Computed values

Within r2SCAN, Ti₂Mo₂Rh in I4/mmm, no. 139 is found to have a stiffness matrix element C11 of 370 GPa, a stiffness matrix element C12 of 147 GPa, a stiffness matrix element C13 of 128 GPa, a stiffness matrix element C33 of 371 GPa, a stiffness matrix element C44 of 88.7 GPa and a stiffness matrix element C66 of 84.8 GPa.
Within r2SCAN, HfRhAs in Pnma is found to have a stiffness matrix element C44 of 82.8 GPa, a stiffness matrix element C55 of 96.9 GPa and a stiffness matrix element C66 of 103 GPa.
Within r2SCAN, Ag₈Au₂Sn in C2/m, no. 12 is found to have a stiffness matrix element C44 of 36.4 GPa, a stiffness matrix element C55 of 16.4 GPa, a stiffness matrix element C66 of 38.2 GPa, a stiffness matrix element C15 of -8.6 GPa, a stiffness matrix element C25 of 1.7 GPa and a stiffness matrix element C35 of 9.7 GPa.
Within r2SCAN, LaSc2Zn3 in P4/mmm is found to have a stiffness matrix element C11 of 82.3 GPa, a stiffness matrix element C12 of 56.1 GPa, a stiffness matrix element C13 of 57.9 GPa, a stiffness matrix element C33 of 98.7 GPa, a stiffness matrix element C44 of 48.2 GPa and a stiffness matrix element C66 of 64.9 GPa.
Within r²SCAN+rVV10, C7H7Ag2BrO8S in P-1 is found to have a stiffness matrix element C24 of 6.9 GPa, a stiffness matrix element C25 of 4.4 GPa, a stiffness matrix element C26 of 0.3 GPa, a stiffness matrix element C34 of 0.6 GPa, a stiffness matrix element C35 of 4.6 GPa and a stiffness matrix element C36 of -1.7 GPa.
Within r2SCAN, Hf₂ZrIrCu₂Al₃ in Amm2, no. 38 is found to have a stiffness matrix element C44 of 69.2 GPa, a stiffness matrix element C55 of 110 GPa and a stiffness matrix element C66 of 107 GPa.
Within r²SCAN+rVV10, Sc₄GeTe₄ in C2/m, no. 12 is found to have a stiffness matrix element C44 of 32.3 GPa, a stiffness matrix element C55 of 34.0 GPa, a stiffness matrix element C66 of 42.9 GPa, a stiffness matrix element C15 of 0.6 GPa, a stiffness matrix element C25 of -5.3 GPa and a stiffness matrix element C35 of 14.6 GPa.
VO(S₂O₇)(SO₄) in P1̄, no. 2 was studied in r²SCAN+rVV10, where its stiffness matrix element C11 equals 137 GPa, its stiffness matrix element C12 equals 6.1 GPa, its stiffness matrix element C13 equals 23.3 GPa, its stiffness matrix element C22 equals 30.8 GPa, its stiffness matrix element C23 equals -1.4 GPa and its stiffness matrix element C33 equals 36.2 GPa.
ordered Ba₀.₂Sr₀.₈In in P4/mmm, no. 123 was studied in r2SCAN, where its stiffness matrix element C11 equals 42.6 GPa, its stiffness matrix element C12 equals 17.6 GPa, its stiffness matrix element C13 equals 17.1 GPa, its stiffness matrix element C33 equals 45.4 GPa, its stiffness matrix element C44 equals 27.1 GPa and its stiffness matrix element C66 equals 27.5 GPa.
Ni₆Si₅ in P2₁/m, no. 11 was studied in r2SCAN, where its stiffness matrix element C46 equals -4.3 GPa.
Within r²SCAN+U, NiMnV₂O₇ in C2, no. 5 is found to have a stiffness matrix element C44 of 48.0 GPa, a stiffness matrix element C55 of 44.1 GPa, a stiffness matrix element C66 of 31.8 GPa, a stiffness matrix element C15 of 16.2 GPa, a stiffness matrix element C25 of 9.9 GPa and a stiffness matrix element C35 of 1.8 GPa.
La₂MgWO₆ in P1̄, no. 2 was studied in r²SCAN+U, where its stiffness matrix element C44 equals 74.6 GPa, its stiffness matrix element C55 equals 37.0 GPa, its stiffness matrix element C66 equals 52.2 GPa, its stiffness matrix element C14 equals -26.6 GPa, its stiffness matrix element C15 equals 22.6 GPa and its stiffness matrix element C16 equals -7.0 GPa.
MgAgAl₂ in Cmcm, no. 63 was studied in r2SCAN, where its stiffness matrix element C11 equals 135 GPa, its stiffness matrix element C12 equals 33.3 GPa, its stiffness matrix element C13 equals 68.5 GPa, its stiffness matrix element C22 equals 153 GPa, its stiffness matrix element C23 equals 58.8 GPa and its stiffness matrix element C33 equals 111 GPa.
Within r²SCAN+rVV10, Sn₃Sb in P4/mmm, no. 123 is found to have a stiffness matrix element C11 of 86.1 GPa, a stiffness matrix element C12 of 68.0 GPa, a stiffness matrix element C13 of 18.8 GPa, a stiffness matrix element C33 of 141 GPa, a stiffness matrix element C44 of 12.6 GPa and a stiffness matrix element C66 of 59.1 GPa.
Within r2SCAN, HfAs₂ in Pnma, no. 62 is found to have a stiffness matrix element C44 of 70.2 GPa, a stiffness matrix element C55 of 83.3 GPa and a stiffness matrix element C66 of 105 GPa.
Within r2SCAN, Ti4Nb2Mo in P-1 is found to have a stiffness matrix element C44 of 27.1 GPa, a stiffness matrix element C55 of 37.7 GPa, a stiffness matrix element C66 of 40.8 GPa, a stiffness matrix element C14 of 1.0 GPa, a stiffness matrix element C15 of 2.2 GPa and a stiffness matrix element C16 of -1.4 GPa.